First-principles data

| formula | space group | system | theory | remark | result | measured |
|---|---|---|---|---|---|---|
| LiHSe | Cc | neutral Se interstitial, 72-atom cell | PBEsol | - | calculated largest eigenvalue gap in the neighborhood of the Fermi level 2.346 eV; calculated HOMO-LUMO energy gap ΔE_HL 2.346 eV | - |
| YScW2N6 | C2/c, monoclinic | calculated at 600 K | r2SCAN | - | frequency below which phonons contribute 50% of κ_L in 100 nm grains 65 cm^-1; frequency below which phonons contribute 90% of κ_L in 100 nm grains 239 cm^-1 | - |
| Co3NiB2 | Pma2, orthorhombic | - | r2SCAN | - | modulus of rigidity (G) 128 GPa; modulus of elasticity 332 GPa | - |
| PbGe7 | I-42m | - | PET-OMat-S (machine-learned potential) | metallic, and in good metals electrons carry most of the heat; the lattice part leaves out scattering by electrons, so may be too high | softest optical mode frequency at q = 0 (negative if unstable) 53.00 cm^-1; orientation-averaged phonon thermal conductivity at 300 K 12.36 W/mK; lattice thermal conductivity κ_⊥ (normal to c) at 300 K 13.21 W/mK; c-axis component of the lattice thermal conductivity tensor at 300 K 10.65 W/mK; Tr(κ_L)/3 at 300 K with zero isotopic mass variance 12.90 W/mK | - |
| CsBrF6 | R-3 | - | r2SCAN | - | average Cs Bader charge 0.96 e; average Br Bader charge 2.42 e; average F Bader charge -0.56 e | - |
| WCu | P-1 | - | EAM (force field) | doubtful | atomic volume 14.7 A^3/atom | - |
| SrInAl | Ima2, orthorhombic | - | r2SCAN | - | real part of the dielectric function at 633 nm 7.2; imaginary part of the relative permittivity at 633 nm 30 | - |
| CoGa3 | P42/mnm | - | r²SCAN0 | - | Co spin moment 1.27 μB | - |
| Ni5ZrO4(BO3)2 | Pmc21 | - | r²SCAN+U | - | maximum longitudinal piezoelectric coefficient d_33 2.3 pC/N; maximum longitudinal piezoelectric stress coefficient 0.50 C m⁻²; max. clamped-film piezoelectric constant e31,f 0.20 C m⁻²; hydrostatic piezoelectric coefficient d_h 1.2 pC/N; lowest principal piezoelectric d coefficient (E ∥ polar axis) -0.74 pC/N; maximum shear-mode piezoelectric charge coefficient 4.7 pC/N | - |
| RhTeCl | C2/m, monoclinic | calculated at 300 K | r²SCAN+rVV10 | - | median mean free path Λ of thermal energy carriers 38 nm; median group velocity of heat-carrying phonons 2.0 km s⁻¹; thermal-conductivity-weighted median phonon lifetime 17 ps | - |
| ScMnPt2(012) slab | Pmmm, orthorhombic | - | r2SCAN | - | electron work function 4.19 eV | - |
| TlMnSbS3 | P21/m | - | HSE06 | - | calculated VBM–CBM gap 1.94 eV | - |
| a-(ZnO)0.51(SiO2)0.3(WO3)0.19 | - | - | r²SCAN+rVV10 | a learned potential made the glass | ε_∞ 3.15; static dielectric constant ε_0 9.08 | - |
| InAlBi2(110) slab | P-4m2, tetragonal | - | r²SCAN+rVV10 | - | surface energy per unit area 0.58 J/m^2 | - |
| MgNiAl | Pnma | - | r2SCAN | - | formation enthalpy -0.32 eV atom⁻¹ | - |
| Cu (110) covered by monoclinic MoO2 (10-1) | - | - | r²SCAN+rVV10 | - | W_sep 1.23 J/m^2; shortest film–substrate distance 1.93 Å; interfacial contact potential 1.71 eV | - |
| CaPdAu | Imma, orthorhombic | - | HSE06 | - | calculated VBM–CBM gap 0.00 eV | - |
| BaSrCuAs2 | Cmc2_1, orthorhombic | under +3% shear between [001] and [010] | PET-MAD-S 1.6 (machine-learned potential) | doubtful: it relaxed to a cell whose proportions differ from the given one's by over 8% | softest optical mode frequency at q = 0 (negative if unstable) 53.37 cm^-1 | - |
| MoTiS2Se2 | P-6m2 | - | optB88-vdW | - | density of states N(E) averaged over approximately E_F ± 0.2 eV 0.380 states/eV per atom | - |
| Fe6Ge2Si | P-62m, hexagonal | - | r2SCAN | - | total magnetic moment per atom 1.46 μ_B/atom | - |
| CsDyCdSe3 | Cmcm | at 600 K | r²SCAN+rVV10 | - | lattice thermal conductivity along the a axis within a single 100 nm grain 0.83 W/mK; lattice thermal conductivity along the b axis within a single 100 nm grain 0.28 W/mK; c-axis κ_ph within one 100 nm crystallite 0.65 W/mK | - |
| Pu4C2Cl5 | Immm, orthorhombic | - | r2SCAN | - | EFG tensor eigenvalue V_zz for C -2.19 ×10²¹ V/m²; electric field gradient asymmetry η at the carbon nucleus 0.17 | - |
| Nb5N6 | P63/mcm | - | r2SCAN | - | formation enthalpy -1.28 eV atom⁻¹ | - |
| cubic boron arsenide | F-43m, cubic | under +5.4% shear between [110] and [001] | GFN1-xTB (tight binding) | - | calculated VBM–CBM gap 0.95 eV | unstrained BAs (cubic, F-43m): band gap 1.81 eV |
| VWP2 | P-3m1, trigonal | - | HSE06 | without LO-TO splitting | highest optical phonon frequency at Γ 469 cm^-1 | - |
| Pb4GeTe5(11-20) slab | R-3m, rhombohedral | slab thickness = 8.9 Å | rSCAN | - | surface electron affinity 3.89 eV | - |
| scheelite-type lithium ytterbium fluoride | - | calculated at 600 K | r2SCAN | - | lattice thermal conductivity along the a axis within a single 100 nm grain 2.1 W/mK; lattice thermal conductivity along the b axis within a single 100 nm grain 2.1 W/mK; c-axis κ_ph within one 100 nm crystallite 2.5 W/mK | - |
| Ag2InGaSe4 | I-4 | electrons | r²SCAN+SOC | The undoped crystal's own electrons and holes change the coefficient by 10 μV/K or more up to 10¹⁸ per cm³ at 900 K, and the second set's often at heavier doping and lower temperature too. Those values hang on the gap, and on giving electrons and holes the same relaxation time. r2SCAN usually makes a gap too narrow. HSE06 gives these bands a gap of 1.15 eV | Seebeck coefficient at 900 K and a carrier concentration of 1e+18 cm⁻³ -296 uV/K; Seebeck coefficient at 900 K and a carrier concentration of 1e+19 cm⁻³ -166 uV/K | - |
| CsTcO4 (cesium pertechnetate) | Pbcn, orthorhombic | (101) slab | r²SCAN+rVV10 | perhaps lowered by a distortion | surface energy per unit area 0.14 J/m^2 | - |
| Ba3Pd4Sb4 | Pmmm, orthorhombic | - | r²SCAN+rVV10 | - | DOS at the Fermi level (SOC included) 0.30 per eV per atom | - |
| HfNbF6 | Fm-3m, cubic | - | MS0 | doubtful: a missing or small moment may come from starting with too little spin, or none | formation enthalpy -2.95 eV atom⁻¹ | - |
| La3BeAlS7 | P6_3, hexagonal | - | r2SCAN | - | specific heat capacity at constant volume c_V (T = 298 K) 0.395 J g⁻¹ K⁻¹ | - |